DFT results

Formula, Space group, Theory, Result
Cu₂Au₈Zn, C2/m, r²SCAN, interband part of Im ε(ω) at a photon energy of 3 eV 7.4; interband part of Im ε(ω) at a photon energy of 5 eV 4.7
Ti6ZnAl, P4/mmm, r²SCAN, interband part of Im ε(ω) at a photon energy of 3 eV 17; interband part of Im ε(ω) at a photon energy of 5 eV 7.7
Y4Rh3, R-3m, r²SCAN, interband part of Im ε(ω) at a photon energy of 0.5 eV 38; interband part of Im ε(ω) at a photon energy of 0.75 eV 43; interband part of Im ε(ω) at a photon energy of 1 eV 39; interband part of Im ε(ω) at a photon energy of 1.25 eV 30; interband part of Im ε(ω) at a photon energy of 1.5 eV 22; interband part of Im ε(ω) at a photon energy of 2 eV 14
Pt9Zn2Sb, P4/mmm, r²SCAN, interband part of Im ε(ω) at a photon energy of 0.5 eV 53; interband part of Im ε(ω) at a photon energy of 0.75 eV 25; interband part of Im ε(ω) at a photon energy of 1 eV 32; interband part of Im ε(ω) at a photon energy of 1.25 eV 35; interband part of Im ε(ω) at a photon energy of 1.5 eV 44; interband part of Im ε(ω) at a photon energy of 2 eV 44